According to r²SCAN, Ti2MnCo intermetallic (Fm-3m) has a net moment per formula unit of 0.00 μB.

At the r²SCAN level, manganese aluminum silicide (Mn2AlSi) (Pmmm) shows a total spin moment per formula unit of 0.00 μB.

According to r²SCAN, calcium cobalt arsenide (CaCo2As2) (I4/mmm) has a total spin moment of 1.66 μB per formula unit.

At the PBE+U level, SrFeBO4 (Ccc2) shows a total spin moment per formula unit of 0.00 μB.

According to r2SCAN+rVV10, rubidium sodium lead oxide (RbNaPbO3) (P21/m) has a net magnetic moment of 0.00 μB/formula unit.

According to DFT-LDA, lanthanum gallium iron oxide (La2GaFeO6) (R-3) (remark: not the ground state) has a net magnetic moment of 5.00 μB/formula unit.

According to GGA-PBEsol, beryllium silver vanadium selenide (BeAg2VSe4) (I-4) (remark: another spin order may be lower) has a magnetic moment of 1.00 μB per formula unit.

At the r²SCAN level, Na4RuIr3Ge4 (P-4m2) shows a total magnetic moment per formula unit of 0.00 μB.